First-principles data

1. ordered Cd0.5Zn0.5Se [I-42d], Ni(Zn): HSE06 (0/1-) defect level above the top of the valence band 1.87 eV, (0/1-) defect level below the bottom of the conduction band 0.03 eV
2. AlTi4Si2N8 [R3m], wavelength: 555, thickness: 200: PBEsol, for the best-conducting or the mean polarisation E_pl of the lowest plasmon mode (best-conducting or average polarization) 1.78 eV
3. Li2NiPdCd2In2 [P-4m2]: r²SCAN 3d-projected local density of states at the Fermi level per eV per nickel atom 0.57, 4d-projected local density of states at the Fermi level per eV per palladium atom 0.18, 4d-projected local density of states at the Fermi level per eV per cadmium atom 0.011, 5s-projected local density of states at the Fermi level per eV per indium atom 0.062, 5p-projected local density of states at the Fermi level per eV per indium atom 0.56
4. karrooite (MgTi2O5) [Cmcm], Sb substituting for Ti, 1 in 12: PBEsol total spin magnetic moment of the cell 0.947 Bohr magnetons, highest spin magnetic moment among all atomic sites 0.115 Bohr magnetons
5. thallium vanadium bromide (TlVBr4) [C2/m]: r2SCAN+U+rVV10 V–Br nearest-neighbor distance 2.51 Å, Tl–Br nearest-neighbor distance 3.26 Å
6. Ta-Pt-Al compound TaPtAl [I4mm]: r²SCAN 5d-projected local density of states at the Fermi level per eV per tantalum atom 0.34, 5d-projected local density of states at the Fermi level per eV per platinum atom 0.44, 3p-projected local density of states at the Fermi level per eV per aluminum atom 0.094
7. Ag-Au-Ga compound Ag3Au4Ga4 [P-1]: r²SCAN imaginary part of the interband dielectric function at 3 eV 8.8, imaginary part of the interband dielectric function at 5 eV 4.3
8. lutetium rhodium carbide (LuRh3C) [Pm-3m]: r2SCAN + spin-orbit coupling (remark: The undoped crystal's own electrons and holes change the coefficient by 10 μV/K or more up to 10²⁰ per cm³ at 300 K, up to 10²¹ at 600 K and up to 10²¹ at 900 K, and the second set's often at heavier doping and lower temperature too. Those values, of which some even have their sign reversed, hang on the overlap, and on giving electrons and holes the same relaxation time. r2SCAN can close a real gap. HSE06 gives these bands no gap) intrinsic σ/τ at 300 K 42 ×10¹⁸ per Ω m s, intrinsic σ/τ at 600 K 47 ×10¹⁸ per Ω m s, intrinsic σ/τ at 900 K 56 ×10¹⁸ per Ω m s
9. Au2(SeO3)2(SeO4) [Cmc21], Co(Au): r2SCAN+rVV10 with HSE06 band edges zero-phonon energy for electron capture at a centre of charge +1 1.94 eV, reorganisation energy λ for electron capture by a centre of charge +1 0.42 eV, average vibrational quantum for electron capture by a centre of charge +1 64 meV, free-to-bound emission peak (radiative electron capture, initial q = +1) 1.51 eV
10. Mg-Ni-Ga compound Mg2Ni3Ga4 [Fmmm]: r²SCAN plasma frequency 4.94 eV, RMS Fermi velocity 5.15 ×10⁵ m/s, ρλ 11.6 ×10⁻¹⁶ Ω m², ħω_p,min 3.86 eV, Drude plasma energy (maximum over directions) 6.25 eV, ρλ along the most favorable axis 7.81 ×10⁻¹⁶ Ω m²
11. Hf2N2O [I4/mmm]: WC enthalpy of formation -2.48 eV atom⁻¹
12. Ba3O2(AsO4) [Cmc21]: r²SCAN hole effective mass along the c axis 1.6 m_0
13. CeYC2Cl2 [Cm]: r2SCAN+rVV10 μ_0M 0.084 T, spin polarization at E_F 21 %
14. TiNb15 [Pm-3m]: r²SCAN distance between nearest niobium atoms 2.85 Å, Ti–Nb nearest-neighbor distance 2.87 Å
15. KPaVO4 [Imma]: r2SCAN+U electron effective mass along b 5.0 m_0, electron effective mass along [001] 41 m_0, effective mass of electrons along the crystallographic a axis 48 m_0
16. In2Te2Se [I41md], free carriers (electrons): HSE06 + spin-orbit coupling Seebeck coefficient at 300 K and a carrier concentration of 1e+18 cm⁻³ -370 uV/K, Seebeck coefficient at 300 K and a carrier concentration of 1e+19 cm⁻³ -216 uV/K, Seebeck coefficient at 300 K and a carrier concentration of 1e+20 cm⁻³ -131 uV/K, Seebeck coefficient at 300 K and a carrier concentration of 1e+21 cm⁻³ -41 uV/K